Simulation summary

Pd2NiSn in P4/mmm by DFT-r2SCAN (remark: metallic, and in good metals electrons carry most of the heat) → bulk-to-shear modulus ratio 2.54, longitudinal sound velocity vL 4.92 km s⁻¹, shear sound velocity 2.50 km s⁻¹, average acoustic velocity 2.80 km s⁻¹, Debye temperature 338 K, minimum lattice thermal conductivity κ_min 0.91 W/(m·K)
sanguite (KCuCl3) in P21/c by DFT-r2SCAN → bulk-to-shear modulus ratio 1.78, longitudinal sound velocity vL 3.28 km s⁻¹, shear sound velocity 1.86 km s⁻¹, average acoustic velocity 2.07 km s⁻¹, Debye temperature 213 K, minimum lattice thermal conductivity κ_min 0.47 W/(m·K)
Ca₂CeThP₄ in P2/m, #10 by r2SCAN+rVV10 → bulk-to-shear modulus ratio 1.60, longitudinal sound velocity vL 5.30 km s⁻¹, shear sound velocity 3.09 km s⁻¹, average acoustic velocity 3.43 km s⁻¹, Debye temperature 349 K, minimum lattice thermal conductivity κ_min 0.75 W/(m·K)
Mg₃RhAg₂In₃ in P6̄2m, #189 by DFT-r2SCAN (remark: metallic, and in good metals electrons carry most of the heat) → bulk-to-shear modulus ratio 2.41, longitudinal sound velocity vL 4.10 km s⁻¹, shear sound velocity 2.12 km s⁻¹, average acoustic velocity 2.37 km s⁻¹, Debye temperature 263 K, minimum lattice thermal conductivity κ_min 0.64 W/(m·K)
TiCoIn in P6̄2m, #189 by DFT-r2SCAN (remark: metallic, and in good metals electrons carry most of the heat) → bulk-to-shear modulus ratio 3.23, longitudinal sound velocity vL 4.87 km s⁻¹, shear sound velocity 2.28 km s⁻¹, average acoustic velocity 2.57 km s⁻¹, Debye temperature 305 K, minimum lattice thermal conductivity κ_min 0.84 W/(m·K)
Ti₃Co₂Au in P4/mmm, #123 by DFT-r2SCAN (remark: metallic, and in good metals electrons carry most of the heat) → bulk-to-shear modulus ratio 2.49, longitudinal sound velocity vL 5.22 km s⁻¹, shear sound velocity 2.67 km s⁻¹, average acoustic velocity 2.99 km s⁻¹, Debye temperature 365 K, minimum lattice thermal conductivity κ_min 0.99 W/(m·K)
TbFeC₂ in Amm2, #38 by DFT-r2SCAN (remark: metallic, and in good metals electrons carry most of the heat) → bulk-to-shear modulus ratio 1.62, longitudinal sound velocity vL 5.98 km s⁻¹, shear sound velocity 3.48 km s⁻¹, average acoustic velocity 3.86 km s⁻¹, Debye temperature 495 K, minimum lattice thermal conductivity κ_min 1.3 W/(m·K)
Ti₆TaRu₅ in Immm, #71 by DFT-r2SCAN (remark: metallic, and in good metals electrons carry most of the heat) → bulk-to-shear modulus ratio 2.37, longitudinal sound velocity vL 6.03 km s⁻¹, shear sound velocity 3.14 km s⁻¹, average acoustic velocity 3.51 km s⁻¹, Debye temperature 425 K, minimum lattice thermal conductivity κ_min 1.1 W/(m·K)
Hf4ZrZn in P4/mmm by DFT-r2SCAN (remark: metallic, and in good metals electrons carry most of the heat) → bulk-to-shear modulus ratio 2.16, longitudinal sound velocity vL 3.84 km s⁻¹, shear sound velocity 2.05 km s⁻¹, average acoustic velocity 2.29 km s⁻¹, Debye temperature 247 K, minimum lattice thermal conductivity κ_min 0.58 W/(m·K)
β-MnB₄O₇ by r2SCAN+U → bulk-to-shear modulus ratio 1.78, longitudinal sound velocity vL 10.2 km s⁻¹, shear sound velocity 5.80 km s⁻¹, average acoustic velocity 6.45 km s⁻¹, Debye temperature 966 K, minimum lattice thermal conductivity κ_min 3.1 W/(m·K)
Au₃ZnGa₂ in Pmmn, #59 by DFT-r2SCAN (remark: metallic, and in good metals electrons carry most of the heat) → bulk-to-shear modulus ratio 2.78, longitudinal sound velocity vL 3.38 km s⁻¹, shear sound velocity 1.67 km s⁻¹, average acoustic velocity 1.87 km s⁻¹, Debye temperature 217 K, minimum lattice thermal conductivity κ_min 0.57 W/(m·K)
Cu₂P₃O₁₀ in P2₁/m, #11 by DFT-r2SCAN → bulk-to-shear modulus ratio 2.09, longitudinal sound velocity vL 6.44 km s⁻¹, shear sound velocity 3.49 km s⁻¹, average acoustic velocity 3.89 km s⁻¹, Debye temperature 518 K, minimum lattice thermal conductivity κ_min 1.5 W/(m·K)